First-principles data

crystal & space group & case & theory & thermoelectric power at 600 K and a carrier density of 1e+18 cm⁻³ [uV/K] & thermoelectric power at 600 K and a carrier density of 1e+19 cm⁻³ [uV/K] & thermoelectric power at 600 K and a carrier density of 1e+20 cm⁻³ [uV/K] & thermoelectric power at 600 K and a carrier density of 1e+21 cm⁻³ [uV/K] \\
\hline
Ba3La4O9 & R3 & holes & r2SCAN + spin-orbit coupling & 760 & 562 & 364 & 170 \\
K3ErV2O8 & P-3m1 & holes & r2SCAN + spin-orbit coupling & 821 & 622 & 424 & 226 \\